Within r²SCAN, the Mo3Si3W2(1 0 1) surface (Ibam, no. 72) is found to have a work function Φ of 4.51 eV.
the Pt2Ge/diamond (111) contact was studied in r2SCAN with HSE06 band edges (remark: this method failed its lab check), where its electron injection barrier equals 4.31 eV and its hole injection barrier equals 0.98 eV.
Within GW (G₀W₀@r2SCAN), PrGaO3 (Pnma) (remark: 4f levels left out) is found to have a calculated band gap of 5.99 eV.
Cl4CuRb2 (Cmce, no. 64) was studied in r2SCAN+SOC, where its magnetic polarization J (spin only) equals 0.06 T.